Pd8AgGa2 [C2/m, #12] was studied in DFT-r2SCAN, where its 4d orbital population per Pd atom (occupied states) equals 9.4, its normalized first moment of the occupied Pd 4d projected density of states about E_F equals -2.60 eV, its 4d orbital population per Ag atom (occupied states) equals 9.8, its normalized first moment of the occupied Ag 4d projected density of states about E_F equals -4.33 eV, its 4s orbital population per Ga atom (occupied states) equals 1.1 and its normalized first moment of the occupied Ga 4s projected density of states about E_F equals -7.18 eV.